{"compound": "Li2HgSiS3Se", "space_group": "Cm", "system": "Cm configuration, 50% heteroatomic pairs", "method": "PET-OMat-S (machine-learned potential)", "atomic volume [Å3/atom]": 22.3}
{"compound": "C17H14O2", "space_group": "Cc", "method": "r2SCAN+rVV10 shifted to the HSE06 gap", "refractive index in the long-wavelength limit": 1.98, "high-frequency dielectric constant": 3.91, "n at 589 nm": 2.21, "double refraction at long wavelengths": 0.769, "birefringence Δn at 589 nm": 1.168, "direct optical absorption onset E_onset at 1 μm⁻¹ [eV]": 2.70}